First-principles data

Q: What does HSE06, on the structure from r2SCAN give for ZnHfF6 [Fm-3m]?
A: The electronic permittivity in HSE06 is 2.00.

Task: estimate the HSE06, on the structure from r2SCAN result for NaBrCl2 [R-3m].
Answer: electronic permittivity in HSE06 2.99